When Zn4YCa3 (P4/mmm, No. 123) is calculated with r²SCAN, the unit cell volume (Z = 1) is 191.4 Å³. When MoPt3 (P4/mmm) is calculated with GGA-PBEsol, the unit cell volume (4 atoms) is 59.79 Å³.